Computed values

* F7 K3 Ni2 (space group I4/mmm, No. 139): r²SCAN+U shear modulus of elasticity 32.0 GPa, modulus of elasticity in tension 82.2 GPa, Poisson's ratio (μ) 0.29, mass density 3.60 g/cm^3, bulk modulus 64.0 GPa, elastic anisotropy index Aᵁ 0.57
* amorphous Si54Y40B6 oxide: r²SCAN+rVV10 (remark: a learned potential made the glass) mean Born charge of B 2.15 e, mean Born charge of O -1.88 e, mean Born charge of Si 3.22 e, mean Born charge of Y 3.67 e
* Ba2PI (space group R3m): r²SCAN+D3(BJ) (remark: doubtful: it includes the strain energy of another functional's geometry) ΔHf -1.78 eV per atom
* O7 P2 Pt1 (space group P2₁/c, No. 14), holes in the valence band: HSE06 + SOC Seebeck coefficient at 300 K and a carrier concentration of 1e+18 cm⁻³ 636 μV K⁻¹, Seebeck coefficient at 300 K and a carrier concentration of 1e+19 cm⁻³ 438 μV K⁻¹, Seebeck coefficient at 300 K and a carrier concentration of 1e+20 cm⁻³ 246 μV K⁻¹, Seebeck coefficient at 300 K and a carrier concentration of 1e+21 cm⁻³ 79 μV K⁻¹
* B2 YCd (space group Pm-3m): r2SCAN (remark: metallic, and in good metals electrons carry most of the heat) electronic thermal conductivity from the Wiedemann–Franz law at 300 K 26 W m-1 K-1, K/μ 1.97, longitudinal wave speed cL 4.02 km s⁻¹, sound velocity vT (shear mode) 2.21 km s⁻¹, Debye-averaged speed of sound 2.46 km s⁻¹, Debye temperature θD 247 K, κph,min 0.53 W m-1 K-1
* Fm-3m Ag(100) on Fm-3m ScN(100): r²SCAN+rVV10 (remark: this method failed a lab check: work of separation) ideal work of separation (W_sep) 1.01 J m⁻²
* Co3 In3 P4 (space group P2₁, No. 4): r²SCAN+rVV10 V/N 16.2 Å³ per atom
* As2 Nb1 (space group C2/m, No. 12), holes in the valence band: r²SCAN + SOC (remark: The undoped crystal's own electrons and holes change the coefficient by 10 μV/K or more up to 10²⁰ per cm³ at 300 K, up to 10²¹ at 600 K and up to 10²¹ at 900 K, and the second set's often at heavier doping and lower temperature too. Those values, of which some even have their sign reversed, hang on the overlap, and on giving electrons and holes the same relaxation time. r2SCAN can close a real gap. HSE06 gives these bands no gap) peak thermoelectric power factor per relaxation time at 300 K 7.2 ×10¹⁰ W/(m K² s), peak thermoelectric power factor per relaxation time at 600 K 20 ×10¹⁰ W/(m K² s), peak thermoelectric power factor per relaxation time at 900 K 26 ×10¹⁰ W/(m K² s)
* orthorhombic MnGeN₂: r2SCAN antiferromagnetic ordering temperature 483 K, molecular-field ordering temperature 791 K, Curie–Weiss θ -912 K, magnon bandwidth W 87 meV, maximum spin wave speed c_max 29 km s⁻¹, minimum magnon velocity v_min 20 km s⁻¹ [experiment: Néel temperature = 175 °C (approximate)]
* Br4 K1 Pu1 (space group C2/m, No. 12): r²SCAN+rVV10 total magnetic moment per atom 0.83 μB/atom
* antifluorite Li₂Te (space group Fm-3m, No. 225), ε_biax = -0.5% in the (001) plane: HSE06 frequency of the lowest Γ-point optical mode (negative values denote imaginary frequencies) 255.1 cm⁻¹
* Y2ZrNi9 (space group R-3m): r2SCAN stiffness coefficient c11 246 GPa, stiffness coefficient c12 119 GPa, stiffness coefficient c13 101 GPa, stiffness coefficient c33 257 GPa, stiffness coefficient c44 61.2 GPa, stiffness coefficient c14 10.0 GPa
* Br6 Cs2 Cu2 Pd1 (space group C2/m, No. 12): r²SCAN+rVV10 average Bader charge of Cs 0.84 e, average Bader charge of Cu 0.53 e, average Bader charge of Pd 0.37 e, average Bader charge of Br -0.52 e
* Ca2PdSi (space group P21/m): r2SCAN L* 75, redness (a*) 1, CIELAB b* 12, chroma in the CIE L*a*b* colour space 12
* B2 K2 S7 (space group C2/c, No. 15): r²SCAN shifted to the HSE06 gap refractive index n (λ → ∞) 2.04, clamped-ion dielectric permittivity ε(∞) 4.17, n(589 nm) 2.11, Δn (long-wavelength limit) 0.296, optical birefringence at 589 nm 0.341, reciprocal dispersive power 22
* Al3 Ge3 Mg1 (space group R-3, No. 148): r2SCAN N(EF) 0.26 per eV per atom